Simulation summary

When conduction electrons in γ′-gallium selenide is calculated with r2SCAN with spin–orbit coupling, the Seebeck coefficient at 600 K (doping 1e+18 per cm³) is -478 μV/K, the Seebeck coefficient at 600 K (doping 1e+19 per cm³) is -299 μV/K, the Seebeck coefficient at 600 K (doping 1e+20 per cm³) is -162 μV/K and the Seebeck coefficient at 600 K (doping 1e+21 per cm³) is -77 μV/K.
When holes in D023 HfAl3 in I4/mmm is calculated with r2SCAN with spin–orbit coupling (remark: The undoped crystal's own electrons and holes change the coefficient by 10 μV/K or more up to 10²¹ per cm³ at 300 K, up to 10²¹ at 600 K and up to 10²¹ at 900 K, and the second set's often at heavier doping and lower temperature too. Those values, of which some even have their sign reversed, hang on the overlap, and on giving electrons and holes the same relaxation time), the Seebeck coefficient at 600 K (doping 1e+21 per cm³) is -2 μV/K.
When electrons in P in P-3m1 is calculated with HSE06 with spin–orbit coupling, the Seebeck coefficient at 600 K (doping 1e+18 per cm³) is -611 μV/K, the Seebeck coefficient at 600 K (doping 1e+19 per cm³) is -416 μV/K, the Seebeck coefficient at 600 K (doping 1e+20 per cm³) is -229 μV/K and the Seebeck coefficient at 600 K (doping 1e+21 per cm³) is -95 μV/K.
When hole-type charge carriers in β-hafnium nitride chloride is calculated with r2SCAN with spin–orbit coupling, the Seebeck coefficient at 600 K (doping 1e+18 per cm³) is 603 μV/K, the Seebeck coefficient at 600 K (doping 1e+19 per cm³) is 406 μV/K, the Seebeck coefficient at 600 K (doping 1e+20 per cm³) is 216 μV/K and the Seebeck coefficient at 600 K (doping 1e+21 per cm³) is 81 μV/K.
We ran HSE06 with spin–orbit coupling on conduction electrons in tetragonal ZnBeSe2 in I-42d, #122 and found that its Seebeck coefficient at 600 K (doping 1e+18 per cm³) is -516 μV/K, its Seebeck coefficient at 600 K (doping 1e+19 per cm³) is -322 μV/K, its Seebeck coefficient at 600 K (doping 1e+20 per cm³) is -159 μV/K and its Seebeck coefficient at 600 K (doping 1e+21 per cm³) is -65 μV/K.
When electrons in alpha-cristobalite SiO2 in P41212 is calculated with HSE06 with spin–orbit coupling, the Seebeck coefficient at 600 K (doping 1e+18 per cm³) is -502 μV/K, the Seebeck coefficient at 600 K (doping 1e+19 per cm³) is -306 μV/K and the Seebeck coefficient at 600 K (doping 1e+20 per cm³) is -130 μV/K.
When hole-type charge carriers in orthorhombic Cu2HgSiSe4 in Pmn2_1, #31 is calculated with r2SCAN with spin–orbit coupling (remark: The undoped crystal's own electrons and holes change the coefficient by 10 μV/K or more up to 10¹⁹ per cm³ at 600 K and up to 10²⁰ at 900 K, and the second set's often at heavier doping and lower temperature too. Those values, of which some even have their sign reversed, hang on the gap, and on giving electrons and holes the same relaxation time. r2SCAN usually makes a gap too narrow. HSE06 gives these bands a gap of 1.01 eV), the Seebeck coefficient at 600 K (doping 1e+18 per cm³) is -119 μV/K, the Seebeck coefficient at 600 K (doping 1e+19 per cm³) is 375 μV/K, the Seebeck coefficient at 600 K (doping 1e+20 per cm³) is 263 μV/K and the Seebeck coefficient at 600 K (doping 1e+21 per cm³) is 120 μV/K.
When conduction electrons in monoclinic InAlF4 in C2/c, #15 is calculated with r2SCAN with spin–orbit coupling, the Seebeck coefficient at 600 K (doping 1e+18 per cm³) is -682 μV/K, the Seebeck coefficient at 600 K (doping 1e+19 per cm³) is -484 μV/K, the Seebeck coefficient at 600 K (doping 1e+20 per cm³) is -285 μV/K and the Seebeck coefficient at 600 K (doping 1e+21 per cm³) is -98 μV/K.